{"compound": "BiCdCl", "space_group": "Cm", "method": "r2SCAN+rVV10", "hole density of states mass [m_e]": 2.1, "effective density of valence states at 300 K [per cm³]": 7.6e+19, "distance to the next valence band [eV]": 0.41}
{"compound": "MnTiSe3", "space_group": "P21/m", "method": "r2SCAN+rVV10", "hole density of states mass [m_e]": 2.0, "effective density of valence states at 300 K [per cm³]": 7.2e+19, "distance to the next valence band of its spin [eV]": 0.13}
{"compound": "C14H14Br2N4Pb", "space_group": "P2/c", "method": "r2SCAN+rVV10", "hole density of states mass [m_e]": 5.0, "effective density of valence states at 300 K [per cm³]": 2.8e+20, "distance to the next valence band [eV]": 0.00}
{"compound": "HfSnTe4", "space_group": "No. 36", "method": "r2SCAN+rVV10", "hole density of states mass [m_e]": 0.62, "effective density of valence states at 300 K [per cm³]": 1.2e+19, "distance to the next valence band [eV]": 0.41}
{"compound": "LiSn(NH2)3", "space_group": "P21/c", "method": "r2SCAN+rVV10", "hole density of states mass [m_e]": 7.8, "effective density of valence states at 300 K [per cm³]": 5.4e+20, "distance to the next valence band [eV]": 0.00}
{"compound": "CePdCl6", "space_group": "P-1", "method": "r2SCAN+rVV10", "hole density of states mass [m_e]": 6.9, "effective density of valence states at 300 K [per cm³]": 4.5e+20, "distance to the next valence band [eV]": 0.41}
{"compound": "hafnium pentatelluride (HfTe5)", "space_group": "No. 8", "method": "r2SCAN+rVV10", "hole density of states mass [m_e]": 1.6, "effective density of valence states at 300 K [per cm³]": 4.8e+19, "distance to the next valence band [eV]": 0.27}
{"compound": "C8H7BaNO5", "space_group": "P-1", "method": "r2SCAN+rVV10", "hole density of states mass [m_e]": 16, "effective density of valence states at 300 K [per cm³]": 1.6e+21, "distance to the next valence band [eV]": 0.01}
{"compound": "C18H18Bi2Br6S4", "space_group": "P-1", "method": "r2SCAN+rVV10", "hole density of states mass [m_e]": 8.0, "effective density of valence states at 300 K [per cm³]": 5.7e+20, "distance to the next valence band [eV]": 0.35}
{"compound": "FrH4I3", "space_group": "C2/m", "method": "r2SCAN+rVV10", "hole density of states mass [m_e]": 2.3, "effective density of valence states at 300 K [per cm³]": 9e+19, "distance to the next valence band [eV]": 0.19}
{"compound": "CuI2Cl", "space_group": "No. 11", "method": "r2SCAN+rVV10", "hole density of states mass [m_e]": 2.3, "effective density of valence states at 300 K [per cm³]": 8.8e+19, "distance to the next valence band [eV]": 0.00}
{"compound": "zinc hexafluoroantimonate (ZnSb2F12)", "space_group": "No. 2", "method": "r2SCAN+rVV10", "hole density of states mass [m_e]": 16, "effective density of valence states at 300 K [per cm³]": 1.6e+21, "distance to the next valence band [eV]": 0.00}
{"compound": "SeAt", "space_group": "No. 2", "method": "r2SCAN+rVV10", "hole density of states mass [m_e]": 0.81, "effective density of valence states at 300 K [per cm³]": 1.8e+19, "distance to the next valence band [eV]": 0.99}
{"compound": "Mg(H2PO4)2·2H2O", "space_group": "No. 14", "method": "r2SCAN+rVV10", "hole density of states mass [m_e]": 19, "effective density of valence states at 300 K [per cm³]": 2e+21, "distance to the next valence band [eV]": 0.00}